First-principles data

1. Ga3AlSb4 (P-43m, cubic): r2SCAN + spin-orbit coupling (remark: The undoped crystal's own electrons and holes change the coefficient by 10 μV/K or more up to 10¹⁸ per cm³ at 600 K and up to 10¹⁹ at 900 K, and the second set's often at heavier doping and lower temperature too. Those values, of which some even have their sign reversed, hang on the gap, and on giving electrons and holes the same relaxation time. r2SCAN usually makes a gap too narrow. HSE06 gives these bands a gap of 0.83 eV) thermopower of the undoped material at 300 K assuming DOS-proportional scattering -450 μV K⁻¹, thermopower of the undoped material at 600 K assuming DOS-proportional scattering -255 μV K⁻¹, thermopower of the undoped material at 900 K assuming DOS-proportional scattering -177 μV K⁻¹
2. Cu2Ga2TeS3 (C2, monoclinic): r2SCAN + spin-orbit coupling (remark: The undoped crystal's own electrons and holes change the coefficient by 10 μV/K or more up to 10¹⁸ per cm³ at 900 K, and the second set's often at heavier doping and lower temperature too. Those values hang on the gap, and on giving electrons and holes the same relaxation time. r2SCAN usually makes a gap too narrow. HSE06 gives these bands a gap of 1.74 eV) thermopower of the undoped material at 600 K assuming DOS-proportional scattering -808 μV K⁻¹, thermopower of the undoped material at 900 K assuming DOS-proportional scattering -529 μV K⁻¹
3. rhombohedral cesium germanium bromide: HSE06 + spin-orbit coupling thermopower of the undoped material at 900 K assuming DOS-proportional scattering 724 μV K⁻¹
4. ScPSe2S2 (P-1, triclinic): r2SCAN + spin-orbit coupling thermopower of the undoped material at 900 K assuming DOS-proportional scattering -762 μV K⁻¹
5. half-Heusler HfIrSb: r2SCAN + spin-orbit coupling thermopower of the undoped material at 600 K assuming DOS-proportional scattering -886 μV K⁻¹, thermopower of the undoped material at 900 K assuming DOS-proportional scattering -575 μV K⁻¹
6. LaCoC2 (Cc): HSE06 + spin-orbit coupling thermopower of the undoped material at 300 K assuming DOS-proportional scattering -382 μV K⁻¹, thermopower of the undoped material at 600 K assuming DOS-proportional scattering -174 μV K⁻¹, thermopower of the undoped material at 900 K assuming DOS-proportional scattering -97 μV K⁻¹
7. velikite (Cu2HgSnS4): r2SCAN + spin-orbit coupling (remark: The undoped crystal's own electrons and holes change the coefficient by 10 μV/K or more up to 10¹⁹ per cm³ at 300 K, up to 10²⁰ at 600 K and up to 10²⁰ at 900 K, and the second set's often at heavier doping and lower temperature too. Those values, of which some even have their sign reversed, hang on the gap, and on giving electrons and holes the same relaxation time. r2SCAN usually makes a gap too narrow. HSE06 gives these bands a gap of 0.70 eV) thermopower of the undoped material at 300 K assuming DOS-proportional scattering -54 μV K⁻¹, thermopower of the undoped material at 600 K assuming DOS-proportional scattering -36 μV K⁻¹, thermopower of the undoped material at 900 K assuming DOS-proportional scattering -31 μV K⁻¹
8. BeSiSb2 (I-42d, tetragonal): HSE06 + spin-orbit coupling thermopower of the undoped material at 600 K assuming DOS-proportional scattering 222 μV K⁻¹, thermopower of the undoped material at 900 K assuming DOS-proportional scattering 167 μV K⁻¹
9. AgCuZnSnTe4 (I-4): HSE06 + spin-orbit coupling thermopower of the undoped material at 300 K assuming DOS-proportional scattering -377 μV K⁻¹, thermopower of the undoped material at 600 K assuming DOS-proportional scattering -188 μV K⁻¹, thermopower of the undoped material at 900 K assuming DOS-proportional scattering -127 μV K⁻¹
10. Li4SrP2 (R-3m): HSE06 + spin-orbit coupling thermopower of the undoped material at 900 K assuming DOS-proportional scattering -124 μV K⁻¹
11. Sm4N2S3 (C2/m, monoclinic): r2SCAN + spin-orbit coupling thermopower of the undoped material at 900 K assuming DOS-proportional scattering 18 μV K⁻¹
12. IrAsS (Pca21, orthorhombic): r2SCAN + spin-orbit coupling thermopower of the undoped material at 900 K assuming DOS-proportional scattering -857 μV K⁻¹
13. Cd2Sn2Sb3As (C2, monoclinic): HSE06 + spin-orbit coupling thermopower of the undoped material at 300 K assuming DOS-proportional scattering -91 μV K⁻¹, thermopower of the undoped material at 600 K assuming DOS-proportional scattering -54 μV K⁻¹, thermopower of the undoped material at 900 K assuming DOS-proportional scattering -41 μV K⁻¹
14. stannite Cu2ZnGeS4 (I-42m): HSE06 + spin-orbit coupling thermopower of the undoped material at 900 K assuming DOS-proportional scattering -881 μV K⁻¹
15. α-NaFeO2-type KBiSe2: r2SCAN + spin-orbit coupling (remark: The undoped crystal's own electrons and holes change the coefficient by 10 μV/K or more up to 10¹⁹ per cm³ at 900 K, and the second set's often at heavier doping and lower temperature too. Those values, of which some even have their sign reversed, hang on the gap, and on giving electrons and holes the same relaxation time. r2SCAN usually makes a gap too narrow. HSE06 gives these bands a gap of 1.17 eV) thermopower of the undoped material at 600 K assuming DOS-proportional scattering -736 μV K⁻¹, thermopower of the undoped material at 900 K assuming DOS-proportional scattering -477 μV K⁻¹
16. silver orthosilicate (P42/n, tetragonal): HSE06 + spin-orbit coupling thermopower of the undoped material at 900 K assuming DOS-proportional scattering -870 μV K⁻¹
17. Ta3Ru5B2 (P4/mbm, tetragonal): HSE06 + spin-orbit coupling thermopower of the undoped material at 300 K assuming DOS-proportional scattering -9 μV K⁻¹, thermopower of the undoped material at 600 K assuming DOS-proportional scattering -20 μV K⁻¹, thermopower of the undoped material at 900 K assuming DOS-proportional scattering -28 μV K⁻¹
18. FeB-type hafnium monosilicide: HSE06 + spin-orbit coupling thermopower of the undoped material at 300 K assuming DOS-proportional scattering -13 μV K⁻¹, thermopower of the undoped material at 600 K assuming DOS-proportional scattering -20 μV K⁻¹, thermopower of the undoped material at 900 K assuming DOS-proportional scattering -23 μV K⁻¹
19. AgIn5Te8 (P-42m): r2SCAN + spin-orbit coupling (remark: The undoped crystal's own electrons and holes change the coefficient by 10 μV/K or more up to 10¹⁸ per cm³ at 600 K and up to 10¹⁹ at 900 K, and the second set's often at heavier doping and lower temperature too. Those values, of which some even have their sign reversed, hang on the gap, and on giving electrons and holes the same relaxation time. r2SCAN usually makes a gap too narrow. HSE06 gives these bands a gap of 0.90 eV) thermopower of the undoped material at 300 K assuming DOS-proportional scattering -908 μV K⁻¹, thermopower of the undoped material at 600 K assuming DOS-proportional scattering -475 μV K⁻¹, thermopower of the undoped material at 900 K assuming DOS-proportional scattering -313 μV K⁻¹
20. Y3GaC (Pm-3m, cubic): r2SCAN + spin-orbit coupling (remark: The undoped crystal's own electrons and holes change the coefficient by 10 μV/K or more up to 10²⁰ per cm³ at 300 K, up to 10²⁰ at 600 K and up to 10²¹ at 900 K, and the second set's often at heavier doping and lower temperature too. Those values, of which some even have their sign reversed, hang on the overlap, and on giving electrons and holes the same relaxation time. r2SCAN can close a real gap. HSE06 gives these bands no gap) thermopower of the undoped material at 300 K assuming DOS-proportional scattering 11 μV K⁻¹, thermopower of the undoped material at 600 K assuming DOS-proportional scattering -4 μV K⁻¹, thermopower of the undoped material at 900 K assuming DOS-proportional scattering -23 μV K⁻¹
21. TlNbOBr4 (C2, monoclinic): HSE06 + spin-orbit coupling thermopower of the undoped material at 900 K assuming DOS-proportional scattering 549 μV K⁻¹
22. BaIn2 (Imma, orthorhombic): r2SCAN + spin-orbit coupling (remark: The undoped crystal's own electrons and holes change the coefficient by 10 μV/K or more up to 10²¹ per cm³ at 300 K, up to 10²¹ at 600 K and up to 10²¹ at 900 K, and the second set's often at heavier doping and lower temperature too. Those values hang on the overlap, and on giving electrons and holes the same relaxation time. r2SCAN can close a real gap. HSE06 gives these bands no gap) thermopower of the undoped material at 300 K assuming DOS-proportional scattering -10 μV K⁻¹, thermopower of the undoped material at 600 K assuming DOS-proportional scattering -15 μV K⁻¹, thermopower of the undoped material at 900 K assuming DOS-proportional scattering -10 μV K⁻¹
23. C40 molybdenum disilicide: r2SCAN + spin-orbit coupling (remark: The undoped crystal's own electrons and holes change the coefficient by 10 μV/K or more up to 10¹⁹ per cm³ at 300 K, up to 10²⁰ at 600 K and up to 10²⁰ at 900 K, and the second set's often at heavier doping and lower temperature too. Those values hang on the gap, and on giving electrons and holes the same relaxation time. HSE06 gives these bands a gap of 0.54 eV) thermopower of the undoped material at 300 K assuming DOS-proportional scattering -59 μV K⁻¹, thermopower of the undoped material at 600 K assuming DOS-proportional scattering -22 μV K⁻¹, thermopower of the undoped material at 900 K assuming DOS-proportional scattering 6 μV K⁻¹
24. AgIn5Se8 (P-42m, tetragonal): HSE06 + spin-orbit coupling thermopower of the undoped material at 900 K assuming DOS-proportional scattering -598 μV K⁻¹